Calculated properties

According to vdW-DF, SnBa2O4 (I4/mmm, #139) has a unit-cell volume of 250.4 Å³, a number of formula units Z of 2 and a volume per atom of 17.89 Å³. According to HSE06+D3, Tl6Se2S (P-3, #147) has a unit-cell volume of 258.8 Å³ and a number of atoms in the cell of 9. According to r²SCAN+rVV10, Zn4CoHf5 (P4/mmm, #123) has a unit-cell volume of 169.7 Å³, a number of formula units Z of 1 and a volume per atom of 16.97 Å³. According to r²SCAN, KLiPaS3 (Cmcm) has a unit-cell volume (24 atoms) of 603.6 Å³ and a volume per atom of 25.15 Å³. According to r²SCAN, BeIrCoSi (F-43m, #216) has a unit-cell volume of 172.8 Å³ and a number of atoms in the cell of 16. According to MACE-MPA-0 (machine-learned potential), CuAu3La2 (Pmm2, #25) has a unit-cell volume (6 atoms) of 143.1 Å³. At the PBEsol level, NbO2 (I4/mmm, #139) shows a unit-cell volume of 319.3 Å³ and a number of formula units Z of 8. At the r²SCAN level, Sc2GeSe2 (P4/nmm, #129) shows a unit-cell volume (10 atoms) of 207.8 Å³. At the HSE06 level, LaSbO4 (C2/c, #15) shows a unit-cell volume of 333.3 Å³ and a number of atoms in the cell of 24. At the PBE level, ordered Ge0.75Si0.25 (R3m, #160) shows a unit-cell volume (hexagonal axes, 12 atoms) of 274.4 Å³. According to MACE-MPA-0 (machine-learned potential), PtCoSi (P6_3/mmc, #194) has a unit-cell volume of 76.15 Å³ and a number of atoms in the cell of 6. According to r²SCAN, MoV14Ta (Cmmm, #65) has a unit-cell volume of 444.5 Å³ and a number of atoms in the cell of 32.